Computed values

Bi2InSe4I in C2/m, (001) surface by r2SCAN+rVV10 -> surface energy 0.29 J/m²
CsF7Sb2 in C2/c, (11-1)-oriented surface, terminated by F over F by r²SCAN -> surface energy 0.14 J/m²